Within r²SCAN+U, harmonic, at constant volume, MgBeTe2 (space group I-42d) is found to have a vibrational heat capacity Cv at 298 K from r2SCAN+U harmonic phonons of 89.2 J/(mol K). Within r²SCAN, scandium titanium gallium nitride (Sc4Ti2Ga3N3) (space group C2/c, No. 15) is found to have an E_hull of 46 meV/atom, a cohesive energy of the solid of 5.38 eV atom⁻¹, an electronic density of states at the Fermi level N(EF) of 0.47 per eV per atom, an unrenormalized Sommerfeld coefficient γ0 of 13.3 mJ/(mol K²) and a density of 4.97 g/cm^3. amorphous Mg70Cu28.5Au1.5 was studied in r²SCAN (remark: a learned potential made the glass), where its vibrational entropy at 300 K equals 3.93 k_B per atom and its vibrational zero-point energy equals 33.4 meV/atom. Within PBEsol+DMFT, the Ru-Rh compound RuRh (space group Pmmn, No. 59) is found to have a γel of 5.920 mJ/(mol K²). Rb3VO(CO3)(O2)2 (space group Cm, No. 8) was studied in r²SCAN, where its constant-volume heat capacity at 50 K equals 81 J/(mol K), its constant-volume heat capacity at 100 K equals 142 J/(mol K), its constant-volume heat capacity at 200 K equals 203 J/(mol K), its constant-volume heat capacity at 298 K equals 238 J/(mol K), its constant-volume heat capacity at 600 K equals 289 J/(mol K) and its constant-volume heat capacity at 1000 K equals 309 J/(mol K). yttrium nitride (Y2N) (space group R-3m, No. 166) was studied in r²SCAN+rVV10, harmonic, at constant volume, where its harmonic heat capacity at 298 K by r2SCAN equals 66.6 J/(mol K). molybdenum iron germanide (MoFe2Ge3) (space group Pmc21, No. 26) was studied in r²SCAN, where its E_hull equals 116 meV/atom, its cohesive energy of the solid equals 4.42 eV atom⁻¹, its electronic density of states at the Fermi level N(EF) equals 0.37 per eV per atom, its unrenormalized Sommerfeld coefficient γ0 equals 5.16 mJ/(mol K²) and its density equals 8.08 g/cm^3. Within r²SCAN, MgHf6Zr (space group Amm2) is found to have an E_hull of 56 meV/atom, a cohesive energy of the solid of 5.65 eV atom⁻¹, an electronic density of states at the Fermi level N(EF) of 0.61 per eV per atom, an unrenormalized Sommerfeld coefficient γ0 of 11.44 mJ/(mol K²), a density of 11.03 g/cm^3 and a formation energy with SOC of 0.048 eV atom⁻¹. the Cu-Co-Pt-Ni compound Cu2Co2PtNi (space group P4/mmm, No. 123) (biaxially strained by -1% in the (001) plane) was studied in PBEsol+DMFT, where its γel equals 120.54 mJ/(mol K²). the Ta-Pt-In compound Ta6PtIn (space group Pm-3, No. 200) was studied in r²SCAN, where its E_hull equals 82 meV/atom, its cohesive energy of the solid equals 7.15 eV atom⁻¹, its electronic density of states at the Fermi level N(EF) equals 1.32 per eV per atom, its unrenormalized Sommerfeld coefficient γ0 equals 24.88 mJ/(mol K²), its density equals 16.22 g/cm^3 and its formation energy with SOC equals -0.193 eV atom⁻¹. Within r²SCAN, the Y-Pd-In-Ga compound YPd4In2Ga (space group R-3m, No. 166) is found to have an E_hull of 72 meV/atom, a cohesive energy of the solid of 4.21 eV atom⁻¹, an electronic density of states at the Fermi level N(EF) of 0.41 per eV per atom, an unrenormalized Sommerfeld coefficient γ0 of 7.68 mJ/(mol K²) and a density of 9.48 g/cm^3. the Sc-Ru-Ni compound Sc2RuNi (space group P4/mmm, No. 123) (at p = 5 GPa) was studied in PBEsol+DMFT, where its γel equals 3.556 mJ/(mol K²). YFe2CoC (space group P4/mmm) was studied in PBEsol+DMFT, where its γel equals 27.030 mJ/(mol K²). Within PBEsol+DMFT, Co6SiSb (space group P4/mmm, No. 123) (-2.25% axial strain along [001] at fixed cross-section) is found to have a γel of 55.152 mJ/(mol K²). Within r²SCAN, iridium zinc boride (Ir2ZnB) (space group Cmcm, No. 63) is found to have an E_hull of 5 meV/atom, a cohesive energy of the solid of 5.78 eV atom⁻¹, an electronic density of states at the Fermi level N(EF) of 0.32 per eV per atom, an unrenormalized Sommerfeld coefficient γ0 of 3.00 mJ/(mol K²), a density of 15.72 g/cm^3 and a formation energy with SOC of -0.287 eV atom⁻¹. Within r²SCAN, MgCN2 (space group R-3m) is found to have a mean atomic volume Vat (T = 300 K) of 11.04 A^3/atom, a density at room temperature of 2.42 g/cm^3, a bulk modulus without zero-point or thermal effects of 96 GPa, a 0 K bulk modulus of 92 GPa, a 300 K bulk modulus of 90 GPa and a constant-pressure heat capacity at room temperature of 65.2 J/(mol K).